rhombohedral strontium iron zirconium oxide (Sr$_4$Fe$_3$ZrO$_{12}$) [R$\bar{3}$]
functional: PBEsol+DMFT at 600 K, paramagnetic
largest DMFT instantaneous local moment m$_{inst}$ along the spin quantisation axis: 4.11 μ_B
largest dynamically screened local magnetic moment along a single axis in the paramagnetic phase (DMFT): 4.0 μ_B
E$_g$ (DMFT, paramagnetic): 0.0 eV